When Sr₃AlO₄F (#140) is calculated with an estimate of Ce³⁺'s light (r2SCAN+U ΔSCF and a learned potential's force constants, scaled to measurement), the estimated energy of Ce³⁺'s 5d-4f emission is 3.19 eV. We ran an estimate of Ce³⁺'s light (r2SCAN+U ΔSCF and a learned potential's force constants, scaled to measurement) on Gd₁₀Lu₃Sc₃O₂₄ (#2) and found that its estimated energy of Ce³⁺'s 5d-4f emission is 2.83 eV.